When H7IO10S (P-1, No. 2) is calculated with r2SCAN+rVV10, the unit cell volume is 372.4 Å³, the number of atoms in the cell is 38 and the volume per atom is 9.800 Å³.
We ran r2SCAN meta-GGA on Al6Ga12Sn (R-3m, No. 166) and found that its unit cell volume (hexagonal axes, Z = 3) is 1063 Å³.
When S2SeTeTi2 (Pmc2_1, No. 26) is calculated with r2SCAN+D3(BJ), the unit cell volume (12 atoms) is 266.5 Å³.
When Bi2CdS4 (C2/m, No. 12) is calculated with MACE-MPA-0 (machine-learned potential), the unit cell volume is 714.6 Å³ and the number of atoms in the cell is 28.
We ran r2SCAN meta-GGA on Ba4Ir5Ni5O30Rb6 (R-3m, No. 166) and found that its unit cell volume (hexagonal axes) is 2079 Å³ and its number of atoms in the cell is 150.
We ran r2SCAN meta-GGA on Mg4NbRh5 (P4/m) and found that its unit cell volume (Z = 1) is 150.3 Å³.
When IrPt5Si3 (Amm2, No. 38) is calculated with DFT (PBEsol), the unit cell volume (18 atoms) is 257.9 Å³ and the volume per atom is 14.33 Å³.
We ran PET-OMat-S (machine-learned potential) on Cd2P3Cl (C2/c) and found that its unit cell volume (24 atoms) is 559.6 Å³.